Sr$_5$YSe$_6$ in C2/m, monoclinic was studied in r2SCAN+rVV10, where its orbital-resolved DOS at E$_F$ for Sr 4d (eV⁻¹ per Sr atom) equals 0.31, its orbital-resolved DOS at E$_F$ for Y 4d (eV⁻¹ per Y atom) equals 0.80 and its orbital-resolved DOS at E$_F$ for Se 4p (eV⁻¹ per Se atom) equals 0.027.
Within r2SCAN meta-GGA, LaCoRuSi$_2$ in I$\bar{4}$m2, tetragonal is found to have an orbital-resolved DOS at E$_F$ for La 5d (eV⁻¹ per La atom) of 0.83, an orbital-resolved DOS at E$_F$ for La 4f (eV⁻¹ per La atom) of 0.077, an orbital-resolved DOS at E$_F$ for Co 3d (eV⁻¹ per Co atom) of 0.58, an orbital-resolved DOS at E$_F$ for Ru 4d (eV⁻¹ per Ru atom) of 0.44 and an orbital-resolved DOS at E$_F$ for Si 3p (eV⁻¹ per Si atom) of 0.28.
EuHg$_3$ in P6$_3$/mmc, hexagonal was studied in r2SCAN meta-GGA, where its orbital-resolved DOS at E$_F$ for Eu 5d (eV⁻¹ per Eu atom) equals 0.96, its orbital-resolved DOS at E$_F$ for Eu 4f (eV⁻¹ per Eu atom) equals 0.28 and its orbital-resolved DOS at E$_F$ for Hg 5d (eV⁻¹ per Hg atom) equals 0.013.
Within r2SCAN meta-GGA, ScNi$_4$B$_4$ in P4$_2$/nmc, tetragonal is found to have an orbital-resolved DOS at E$_F$ for Sc 3d (eV⁻¹ per Sc atom) of 0.81, an orbital-resolved DOS at E$_F$ for Ni 3d (eV⁻¹ per Ni atom) of 0.67 and an orbital-resolved DOS at E$_F$ for B 2p (eV⁻¹ per B atom) of 0.35.
HfNb2Fe in Cmcm was studied in r2SCAN meta-GGA, where its orbital-resolved DOS at E$_F$ for Hf 5d (eV⁻¹ per Hf atom) equals 0.87, its orbital-resolved DOS at E$_F$ for Nb 4d (eV⁻¹ per Nb atom) equals 0.79 and its orbital-resolved DOS at E$_F$ for Fe 3d (eV⁻¹ per Fe atom) equals 0.68.
Sc$_4$FePd$_3$ in P4/mmm, tetragonal was studied in r2SCAN meta-GGA, where its orbital-resolved DOS at E$_F$ for Sc 3d (eV⁻¹ per Sc atom) equals 0.59, its orbital-resolved DOS at E$_F$ for Fe 3d (eV⁻¹ per Fe atom) equals 1.49 and its orbital-resolved DOS at E$_F$ for Pd 4d (eV⁻¹ per Pd atom) equals 0.17.
Li$_5$Zr$_3$S$_8$ in R$\bar{3}$m, rhombohedral was studied in r2SCAN meta-GGA, where its orbital-resolved DOS at E$_F$ for Zr 4d (eV⁻¹ per Zr atom) equals 1.15 and its orbital-resolved DOS at E$_F$ for S 3p (eV⁻¹ per S atom) equals 0.082.
ScRuPtAl in Pmmm, orthorhombic was studied in r2SCAN meta-GGA, where its orbital-resolved DOS at E$_F$ for Sc 3d (eV⁻¹ per Sc atom) equals 0.23, its orbital-resolved DOS at E$_F$ for Ru 4d (eV⁻¹ per Ru atom) equals 0.15, its orbital-resolved DOS at E$_F$ for Pt 5d (eV⁻¹ per Pt atom) equals 0.068 and its orbital-resolved DOS at E$_F$ for Al 3p (eV⁻¹ per Al atom) equals 0.12.
YbRhIn2 in Cmcm was studied in r2SCAN meta-GGA, where its orbital-resolved DOS at E$_F$ for Yb 5d (eV⁻¹ per Yb atom) equals 0.32, its orbital-resolved DOS at E$_F$ for Yb 4f (eV⁻¹ per Yb atom) equals 1.35, its orbital-resolved DOS at E$_F$ for Rh 4d (eV⁻¹ per Rh atom) equals 0.46, its orbital-resolved DOS at E$_F$ for In 5s (eV⁻¹ per In atom) equals 0.040 and its orbital-resolved DOS at E$_F$ for In 5p (eV⁻¹ per In atom) equals 0.35.
Hf$_3$NbN in Pm$\bar{3}$m, cubic was studied in r2SCAN meta-GGA, where its orbital-resolved DOS at E$_F$ for Hf 5d (eV⁻¹ per Hf atom) equals 0.44, its orbital-resolved DOS at E$_F$ for Nb 4d (eV⁻¹ per Nb atom) equals 0.77 and its orbital-resolved DOS at E$_F$ for N 2p (eV⁻¹ per N atom) equals 0.024.
Within r2SCAN meta-GGA, La2IrGe3 in Fmmm is found to have an orbital-resolved DOS at E$_F$ for La 5d (eV⁻¹ per La atom) of 0.40, an orbital-resolved DOS at E$_F$ for La 4f (eV⁻¹ per La atom) of 0.044, an orbital-resolved DOS at E$_F$ for Ir 5d (eV⁻¹ per Ir atom) of 0.25, an orbital-resolved DOS at E$_F$ for Ge 4s (eV⁻¹ per Ge atom) of 0.006 and an orbital-resolved DOS at E$_F$ for Ge 4p (eV⁻¹ per Ge atom) of 0.19.
Within r2SCAN meta-GGA, Ta$_3$H$_2$ in C2/m, monoclinic is found to have an orbital-resolved DOS at E$_F$ for Ta 5d (eV⁻¹ per Ta atom) of 0.58 and an orbital-resolved DOS at E$_F$ for H 1s (eV⁻¹ per H atom) of 0.010.